Calculations on In$_3$ZnAsSe$_4$ (P1) with DFT-PBEsol yield a lowest Γ-point phonon frequency excluding acoustic modes (imaginary reported as negative) of 59.36 cm⁻¹.

Calculations on Ga$_2$In$_5$P$_5$As$_2$ (R3m) (+1.5% (0001) biaxial strain, out-of-plane dimension fixed) with DFT-r2SCAN yield a lowest Γ-point phonon frequency excluding acoustic modes (imaginary reported as negative) of 31.35 cm⁻¹.

Calculations on CaH$_4$O$_2$BrCl (Cm) (at the lattice parameters of SrH$_4$O$_2$BrCl) with MACE-MPA-0 (machine-learned potential) yield a lowest Γ-point phonon frequency excluding acoustic modes (imaginary reported as negative) of 45.57 cm⁻¹.

With DFT-PBEsol, we obtain for B2 AlIr (uniaxial strain ∥ [001]: -0.75%) a lowest Γ-point phonon frequency excluding acoustic modes (imaginary reported as negative) of 294.8 cm⁻¹.